Calculated properties

| Crystal | Symmetry | System | Theory | Remark | Result |
|---|---|---|---|---|---|
| VMnFeSn | F-43m | on the lattice of TaMnFeSn | optPBE-vdW | doubtful: the cells may be in different spin or electronic states, so their differences needn't come from the stated change | lowest optical-branch frequency at the BZ center (negative for an imaginary mode) 120.8 cm⁻¹ |
| NiFe7 | Im-3m | - | DFT-r2SCAN | - | imaginary part of the interband dielectric function at 3 eV 15; imaginary part of the interband dielectric function at 5 eV 6.0 |
| SrSi2O5 | Cmce | - | DFT-r2SCAN | - | implicit (volume expansion) part of the temperature derivative of the energy gap at 300 K -0.06 meV/K; zero-point lattice expansion (ZPLE) contribution to the band gap ZPR -31 meV; ΔE_g(300 K) from thermal expansion (incl. zero-point) -40 meV |
| Zn13Al2Cd9O24 | P3 | widely separated impurity pair | DFT-HSE06 | doubtful | cell spin magnetic moment 0.500 μB; maximum local spin moment 0.046 μB |
| Ba2Si3O8 | P2_1 | ε_biax = +0.75% in the (001) plane | TASK | - | conduction-band effective mass 0.51 m0 |
| Ag3TaSe3S | R3m | - | DFT-r2SCAN | signs depend on the cell's orientation | NLO coefficient d33 -4.25 pm/V; NLO coefficient d22 4.03 pm/V; NLO coefficient d31 0.35 pm/V |
| AlIrLu | P-62m | ε_biax = -3.6% in the (0001) plane | HSE12s+SOC | doubtful | strain energy 15.41 meV atom⁻¹ |
| K2GeSe4 | P2_1/c | - | r²SCAN+rVV10 | - | m*_DOS (electrons) 6.0 m0; effective density of states in the conduction band at 300 K 3.7e+20 per cm³; energy of the next conduction band above the lowest one 0.00 eV; hole mass 3.6 m0; density of states effective mass of holes 4.9 m0; VB effective density of states at 300 K 2.7e+20 per cm³ |